Computed values

Crystal & Theory & Remark & Dissociation barrier of adsorbed H$_2$ (r2SCAN) [eV] & ΔE‡_diss from H$_2$(g) (r²SCAN) [eV] & H$_2$ dissociation TS energy (r2SCAN) [eV] \\
\hline
scheelite-type lutetium vanadate(001) surface & r2SCAN & on (001), nearest to Lu and O & 1.29 & 1.145 & 1.15 \\